Simulation summary

| Crystal | Space group | Functional | Remark | Result |
|---|---|---|---|---|
| Cu₈SF₆ | No. 148 | r²SCAN+D4 | - | unit cell volume (hexagonal axes, Z = 3) 534.5 Å³ |
| NbWS₄ | No. 160 | GFN1-xTB (tight binding) | doubtful: it relaxed to a cell whose proportions differ from the given one's by over 8% | unit cell volume (hexagonal axes, 18 atoms) 297.9 Å³ |
| C₄H₇BrINS₂ | No. 9 | rVV10 | - | unit cell volume 889.3 Å³; number of formula units Z 4 |
| MgZnSi₂As₄ | No. 82 | r²SCAN | - | unit cell volume 359.2 Å³; number of formula units Z 2 |